Calculated properties

Formula & Symmetry & Theory & Result \\
\hline
CuTiO3 & P-1 & DFT-r2SCAN & rms displacement at 298 K (O, a) 0.076 Å; rms displacement at 298 K (O, b) 0.075 Å; rms displacement at 298 K (O, c) 0.074 Å \\
Na2Si2O5 (sodium disilicate) & P21/c, No. 14 & DFT-r2SCAN & rms displacement at 298 K (O, a) 0.097 Å; rms displacement at 298 K (O, b) 0.099 Å; rms displacement at 298 K (O, c) 0.098 Å \\
primitive-mixed CuAu CZTS & - & DFT-r2SCAN & rms displacement at 298 K (Cu, c) 0.126 Å; rms displacement at 298 K (Cu, perpendicular to c) 0.123 Å; rms displacement at 298 K (Zn, c) 0.107 Å; rms displacement at 298 K (Zn, perpendicular to c) 0.105 Å; rms displacement at 298 K (Sn, c) 0.090 Å; rms displacement at 298 K (Sn, perpendicular to c) 0.089 Å \\
BaSrF4 & P4/mmm, No. 123 & DFT-r2SCAN & rms displacement at 298 K (Ba, c) 0.086 Å; rms displacement at 298 K (Ba, perpendicular to c) 0.087 Å; rms displacement at 298 K (Sr, c) 0.087 Å; rms displacement at 298 K (Sr, perpendicular to c) 0.088 Å; rms displacement at 298 K (F, c) 0.108 Å; rms displacement at 298 K (F, perpendicular to c) 0.109 Å \\
SrVHTeO6 & P21/c & DFT-r2SCAN & rms displacement at 298 K (Sr, a) 0.100 Å; rms displacement at 298 K (Sr, b) 0.099 Å; rms displacement at 298 K (Sr, c) 0.102 Å; rms displacement at 298 K (V, a) 0.085 Å; rms displacement at 298 K (V, b) 0.084 Å; rms displacement at 298 K (V, c) 0.103 Å \\
NaInW2O8 & P2/c & DFT-r2SCAN & rms displacement at 298 K (W, a) 0.073 Å; rms displacement at 298 K (W, b) 0.068 Å; rms displacement at 298 K (W, c) 0.062 Å; rms displacement at 298 K (O, a) 0.089 Å; rms displacement at 298 K (O, b) 0.090 Å; rms displacement at 298 K (O, c) 0.087 Å \\
Li2SeO4·H2O & P21, No. 4 & DFT-r2SCAN & rms displacement at 298 K (Li, a) 0.136 Å; rms displacement at 298 K (Li, b) 0.131 Å; rms displacement at 298 K (Li, c) 0.128 Å; rms displacement at 298 K (H, a) 0.199 Å; rms displacement at 298 K (H, b) 0.258 Å; rms displacement at 298 K (H, c) 0.228 Å \\
β-Na2CuP2O7 & - & DFT-r2SCAN & rms displacement at 298 K (P, a) 0.086 Å; rms displacement at 298 K (P, b) 0.084 Å; rms displacement at 298 K (P, c) 0.090 Å; rms displacement at 298 K (O, a) 0.108 Å; rms displacement at 298 K (O, b) 0.118 Å; rms displacement at 298 K (O, c) 0.122 Å \\
Ba6TeS4 & Cmcm & r2SCAN+rVV10 & rms displacement at 298 K (S, a) 0.105 Å; rms displacement at 298 K (S, b) 0.113 Å; rms displacement at 298 K (S, c) 0.115 Å \\
VO2 (vanadium dioxide) & P4/ncc, No. 130 & r2SCAN+U & rms displacement at 298 K (V, c) 0.059 Å; rms displacement at 298 K (V, perpendicular to c) 0.065 Å; rms displacement at 298 K (O, c) 0.082 Å; rms displacement at 298 K (O, perpendicular to c) 0.083 Å \\
GdS2 (gadolinium disulfide) & P21/c, No. 14 & DFT-r2SCAN & rms displacement at 298 K (Gd, a) 0.085 Å; rms displacement at 298 K (Gd, b) 0.081 Å; rms displacement at 298 K (Gd, c) 0.082 Å; rms displacement at 298 K (S, a) 0.084 Å; rms displacement at 298 K (S, b) 0.090 Å; rms displacement at 298 K (S, c) 0.086 Å \\
SrCu2(BO3)2 (SCBO) & I-42m, No. 121 & DFT-r2SCAN & rms displacement at 298 K (O, c) 0.178 Å; rms displacement at 298 K (O, perpendicular to c) 0.076 Å \\
RePCl9 & P-1, No. 2 & r2SCAN+rVV10 & rms displacement at 298 K (Cl, a) 0.162 Å; rms displacement at 298 K (Cl, b) 0.166 Å; rms displacement at 298 K (Cl, c) 0.171 Å \\
PrFeGe3 & I4mm, No. 107 & DFT-r2SCAN & rms displacement at 298 K (Pr, c) 0.084 Å; rms displacement at 298 K (Pr, perpendicular to c) 0.085 Å; rms displacement at 298 K (Fe, c) 0.073 Å; rms displacement at 298 K (Fe, perpendicular to c) 0.070 Å; rms displacement at 298 K (Ge, c) 0.085 Å; rms displacement at 298 K (Ge, perpendicular to c) 0.093 Å \\
Li-exchanged natrolite (Li2Al2Si3O10·2H2O) & - & DFT-r2SCAN & rms displacement at 298 K (O, a) 0.118 Å; rms displacement at 298 K (O, b) 0.118 Å; rms displacement at 298 K (O, c) 0.123 Å \\
Sc2GeSe & R-3m & DFT-r2SCAN & rms displacement at 298 K (Sc, c) 0.080 Å; rms displacement at 298 K (Sc, perpendicular to c) 0.079 Å; rms displacement at 298 K (Ge, c) 0.073 Å; rms displacement at 298 K (Ge, perpendicular to c) 0.073 Å; rms displacement at 298 K (Se, c) 0.076 Å; rms displacement at 298 K (Se, perpendicular to c) 0.076 Å \\